Computed values

When KCd₂BO₃BrCl (R3) is calculated with DFT-r2SCAN, the min. optical phonon freq. at Γ (imag. as negative) is 25.77 1/cm. We ran DFT-PBEsol on CdZn2Te3 (Cc) (-1.5% biaxial strain in the (001) plane) and found that its min. optical phonon freq. at Γ (imag. as negative) is 34.41 1/cm. We ran HSE03 on RbKO₆ (C2/m) and found that its min. optical phonon freq. at Γ (imag. as negative) is -75.06 1/cm. We ran DFT-r2SCAN on ZrScAg₈ (C2/m) and found that its min. optical phonon freq. at Γ (imag. as negative) is 40.26 1/cm. We ran GFN1-xTB (tight binding) on W3MoS2Se6 (P3m1) (+1.5% biaxial strain in the (0001) plane, other dimensions held) (remark: doubtful: it relaxed to a cell whose proportions differ from the given one's by over 8%) and found that its min. optical phonon freq. at Γ (imag. as negative) is 13.88 1/cm. When BaMn₂Sn₂ (I4/mmm) is calculated with DFT-PBEsol, the min. optical phonon freq. at Γ (imag. as negative) is 25.86 1/cm. We ran PET-OMat-S (machine-learned potential) on InTa₃Bi₅ (P6/mmm) and found that its min. optical phonon freq. at Γ (imag. as negative) is -101.3 1/cm. When Ti₃MoCN (Imm2) is calculated with DFT-PBEsol, the min. optical phonon freq. at Γ (imag. as negative) is 191.5 1/cm, the λep is 0.332 and the electron mean free path λ (300 K) is 4.863 nm. When V₂MoN₃ (R32) (at the lattice parameters of Ta₂MoN₃) is calculated with DFT-r2SCAN, the min. optical phonon freq. at Γ (imag. as negative) is 173.7 1/cm. We ran DFT-r2SCAN on half-Heusler ZrNiGe (F4̄3m) (biaxial ε∥ = +1.5%, (001) plane) and found that its min. optical phonon freq. at Γ (imag. as negative) is 202.4 1/cm, its mean κ_lat (T = 300 K) is 17.77 W/m·K, its lattice thermal conductivity perpendicular to the c axis at room temperature is 17.30 W/m·K, its κL along the c axis at room temperature is 18.73 W/m·K and its average lattice thermal conductivity of the isotopically pure crystal at room temperature is 20.74 W/m·K. When TaAgPtZn (I4̄m2) is calculated with DFT-r2SCAN, the min. optical phonon freq. at Γ (imag. as negative) is 104.8 1/cm. When TaMoNiAl (F4̄3m) is calculated with DFT-PBEsol, the min. optical phonon freq. at Γ (imag. as negative) is 163.1 1/cm. When TiSi₃C₄ (Pmm2) (biaxial ε∥ = +1%, (001) plane) is calculated with DFT-r2SCAN, the min. optical phonon freq. at Γ (imag. as negative) is 209.8 1/cm, the average electronic part of the relative permittivity is 9.206 and the static refractive index n(0) averaged over directions is 3.034. When AuGeAs₂ (C2/m) (+1.5% (010) biaxial strain, out-of-plane dimension fixed) is calculated with DFT-HSE06, the min. optical phonon freq. at Γ (imag. as negative) is -69.78 1/cm. We ran DFT-PBEsol on Sn₂GeSi (P3m1) and found that its min. optical phonon freq. at Γ (imag. as negative) is 36.69 1/cm. We ran DFT-PBEsol on Mg₆CdO₇ (I4/mmm) and found that its min. optical phonon freq. at Γ (imag. as negative) is 84.84 1/cm. We ran SOGGA on As₃BN₄ (P4̄3m) and found that its min. optical phonon freq. at Γ (imag. as negative) is -195.0 1/cm. We ran MACE-MPA-0+D3(BJ) (machine-learned potential) on Cu₂Bi₂O₂SSe (P4mm) (-2.4% axial strain in the [001] direction) and found that its min. optical phonon freq. at Γ (imag. as negative) is 52.89 1/cm. When C₁₂H₈AgN₅O₃ (C2) (under 4 GPa) is calculated with MACE-MPA-0+D3(BJ) (machine-learned potential) (remark: doubtful: it relaxed to a cell whose proportions differ from the given one's by over 8%), the min. optical phonon freq. at Γ (imag. as negative) is 12.42 1/cm. We ran EAM (force field) on CoPdNi₄ (Cmmm) (+2.25% (001) biaxial strain, out-of-plane dimension fixed) and found that its min. optical phonon freq. at Γ (imag. as negative) is 124.4 1/cm. We ran optB88-vdW on WAl₂ (Cmcm) and found that its min. optical phonon freq. at Γ (imag. as negative) is 117.6 1/cm. When Sn₃HfO₈ (P4̄m2) (under 2.5 GPa) is calculated with DFT-r2SCAN, the min. optical phonon freq. at Γ (imag. as negative) is 43.66 1/cm. When Zr₃In (P6₃/mmc) is calculated with DFT-r2SCAN, the min. optical phonon freq. at Γ (imag. as negative) is 91.75 1/cm. We ran DFT-HSE06 on V₄Mn (I4/m) and found that its min. optical phonon freq. at Γ (imag. as negative) is 214.1 1/cm.